Computed values

| Formula | Space group | Theory | Remark | Result |
|---|---|---|---|---|
| tetragonal BiCrO₄ | I4₁/amd | DFT (r2SCAN) | with spin-orbit coupling | energy above competing phases 72 meV/atom |
| hexagonal Ba₂MoN₂ | P6₃/m | DFT (r2SCAN) | - | energy above competing phases 129 meV/atom; states at Fermi level 0.34 per eV per atom |
| rhombohedral BiSeTeTl | R3m | HSE06+D3 | - | energy above competing phases 4 meV/atom |
| orthorhombic AlN₂Zr₄ | Cmcm | DFT (r2SCAN) | - | energy above competing phases 78 meV/atom |
| orthorhombic CuLuO₃ | Pnma | r2SCAN+U | - | energy above competing phases 67 meV/atom |
| triclinic HfN₅NiY₃ | P1̄ | DFT (r2SCAN) | - | energy above competing phases 23 meV/atom; cohesive energy 6.33 eV/atom; states at Fermi level 0.08 per eV per atom |
| triclinic BaGe₂HgO₆ | P1̄ | DFT (r2SCAN) | - | energy above competing phases 37 meV/atom; cohesive energy 4.59 eV/atom |
| monoclinic NbSbSe₄ | P2/m | r2SCAN+rVV10 | - | energy above competing phases 46 meV/atom |
| Cs6CdIn6Sn6 | R-3 | DFT (r2SCAN) | - | energy above competing phases 87 meV/atom |